r2SCAN meta-GGA run on Ruddlesden-Popper BaFe2La2O7 finished: energy of formation = -2.83 eV per atom
DFT-LDA run on BrCdClO2Pb2 (P-1) (remark: doubtful: it includes the strain energy of another functional's geometry) finished: energy of formation = -1.29 eV per atom
r2SCAN+rVV10 run on La4N2STe2 (C2/m) finished: energy of formation = -2.04 eV per atom
r2SCAN+rVV10 run on Ag6NbCl12 (R-3) finished: energy of formation = -0.93 eV per atom